Al0.0625In0.9375P/Ga0.1875In0.8125P interface grown on InP(001) by HSE06 + SOC -> ΔE_c (Ga0.1875In0.8125P relative to Al0.0625In0.9375P) -0.023 eV, ΔE_v (Al0.0625In0.9375P relative to Ga0.1875In0.8125P) -0.092 eV, calculated E_g(Al0.0625In0.9375P) 1.483 eV, calculated E_g(Ga0.1875In0.8125P) 1.368 eV
Li5SbTe (I41md) by r2SCAN+rVV10 -> volume per atom 20 Å3/atom
Ca2MnTiO6 (P21/c) by r2SCAN+U shifted to the HSE06 gap -> refractive index (589 nm, nearly ⊥ ab plane) 2.47, index of refraction at 589 nm along a principal axis tilted 5° from a 2.48, real part of the refractive index for E ∥ b at 589 nm 2.49
TiMo4S8Se2, neutral Se-on-Mo antisite (site 3 of 4) in a sheet, 30-atom cell by HISS+SOC (remark: doubtful: this k-mesh is coarse for a metal) -> vacuum work function 6.0 eV
magnetoplumbite-type SrFe12O19 by r²SCAN -> μ_spin(Fe) 3.82 Bohr magnetons, μ_spin(O) 0.42 Bohr magnetons
6H-SrMnO3 (P63/mmc) by r2SCAN+U -> net magnetization 0.0 Bohr magnetons per atom
Mg6TiO8 (Fm-3m), fluorine incorporated on the oxygen sublattice, 24e site, x = 0.23, y = 0, z = 0, in the growth limit that most favours the defect by r2SCAN with HSE06 band edges (remark: further charges may be stable) -> formation energy (E_F = E_g/2) -0.67 eV
Au2SeCl2 (P-1) by r2SCAN+rVV10 -> principal component of the electric field gradient at the selenium site 23.6 ×10²¹ V/m², Se-site field-gradient asymmetry parameter 0.43
Cs2NpO2Br4 (C2/m) by HSE06 -> calculated bandgap 2.6 eV
InSbS3 (Pnma), vanadium incorporated on the indium sublattice by HSE06 -> transition level ε(+2/+1) measured from the VBM 0.08 eV, transition level ε(+2/+1) measured down from the CBM 2.07 eV, transition level ε(+1/0) measured from the VBM 0.36 eV, transition level ε(+1/0) measured down from the CBM 1.79 eV, transition level ε(0/−1) measured from the VBM 1.53 eV, transition level ε(0/−1) measured down from the CBM 0.61 eV
α-GeTe (R3m), aluminum incorporated on the germanium sublattice, optimal growth conditions for forming the defect by r2SCAN+rVV10 with HSE06 band edges -> formation energy (E_F = E_g/2) 1.06 eV
Ca9CdO10 (C2/m), Ca on Cd's site, in the growth that favours it most by r2SCAN with HSE06 band edges (remark: further charges may be stable) -> formation energy (charge 0, Fermi level at VBM) 0.00 eV